Calculated properties

Calculations on Zn₂CdRb₂O₄ [#12] with r²SCAN yield a distance to the convex hull of 13 meV per atom, a cohesive energy Ec of 3.32 eV atom⁻¹ and a D_calc of 5.49 g/cm3. With r²SCAN, we obtain for TaGe [#71] an intensity reflection coefficient at 450 nm of 46 %, an intensity reflection coefficient at 550 nm of 48 %, an intensity reflection coefficient at 633 nm of 53 % and an intensity reflection coefficient at 650 nm of 53 %. Calculations on the hexagonal Os (0001)/tetragonal TaP (001) interface with r²SCAN+rVV10 yield a shortest interfacial contact distance of 2.61 Å and a contact potential of 0.846 eV. With r²SCAN, we obtain for In₄Pt₂RhBa [#166] an occupation n_5s per In atom of 1.2, an EF-referenced center of mass of the occupied In 5s partial DOS of -5.80 eV, an occupation n_5p per In atom of 2.2 and an EF-referenced center of mass of the occupied In 5p partial DOS of -3.22 eV. Calculations on GaScZnO₄ [#160] with r²SCAN (remark: signs depend on the cell's orientation) yield a r33 (ionic) of 1.23 pm/V, a r22 (ionic) of 0.23 pm/V, a r51 (ionic) of -0.33 pm/V and a r13 (ionic) of 0.25 pm/V. With r²SCAN shifted to the HSE06 gap, we obtain for Na2GeIr2S6 [C2/m] a n(589 nm, E ⊥ ab) of 2.56, a refractive index for 589 nm light polarised parallel to the b-axis of 3.30 and a refractive index along the a axis at 589 nm of 3.34. Calculations on Sc₆Sb₅Se [#12] with the RPA on formation and cohesion (on r²SCAN's orbitals) yield a formation energy in the random phase approximation of -1.19 eV atom⁻¹ and an E_coh (RPA) of 4.49 eV atom⁻¹. Calculations on cubic perovskite strontium metasilicate (-1.5% strain applied along the [110] axis) with GGA-PBEsol yield an elastic strain energy of 2.898 meV per atom and a uniaxial tensile stress (negative in compression) of -6.320 GPa.